Computed values

[PBEsol+DMFT] InTi3 [#139]: Sommerfeld coefficient γ = 10.156 mJ/(mol K²)